First-principles data

Task: estimate the r²SCAN result for LaMoO4 (space group I41/a).
Answer: conventional cell volume (Z = 4) 341.0 Å³

Q: What does rVV10 give for tetragonal GeS2 (space group P42/nmc, no. 137)?
A: The conventional cell volume is 136.4 Å³, the number of atoms in the cell is 6 and the volume per atom is 22.74 Å³.

Q: What does PBEsol give for tetragonal TiZrO4 (space group I41md, no. 109)?
A: The conventional cell volume is 276.1 Å³ and the number of atoms in the cell is 24.

Q: What does HSE12s give for orthorhombic Ni3PdCo2As3 (space group Amm2, no. 38)?
A: The conventional cell volume is 218.7 Å³ and the number of atoms in the cell is 18.

Q: What does PBEsol give for cubic Ru2ReSi (space group Fm-3m, no. 225)?
A: The conventional cell volume (Z = 4) is 216.5 Å³.

Q: What does PET-OMat-S (machine-learned potential) give for monoclinic Au2Ti (space group P2/m, no. 10)?
A: The conventional cell volume (Z = 2) is 105.2 Å³ and the volume per atom is 17.53 Å³.

Task: estimate the RPBE result for beta-quartz GeO2 (space group P6222, no. 180).
Answer: conventional cell volume 156.8 Å³ and number of atoms in the cell 9

Q: What does r²SCAN give for monoclinic Zr2TeO7 (space group P21/c, no. 14)?
A: The conventional cell volume is 500.0 Å³ and the number of atoms in the cell is 40.

Task: estimate the LDA result for hexagonal ZnTe (space group P63/mmc, no. 194).
Answer: conventional cell volume (4 atoms) 90.16 Å³ and volume per atom 22.54 Å³

Q: What does r²SCAN give for orthorhombic Co2Sc7Te2 (space group Imm2, no. 44)?
A: The conventional cell volume is 468.8 Å³ and the number of formula units Z is 2.

Task: estimate the r2SCAN+rVV10 result for monoclinic NbRb2Se2S (space group C2/m, no. 12).
Answer: conventional cell volume 812.9 Å³, number of atoms in the cell 24 and volume per atom 33.87 Å³

Task: estimate the LDA result for trigonal CuInS2 (space group P3m1, no. 156).
Answer: conventional cell volume (4 atoms) 73.26 Å³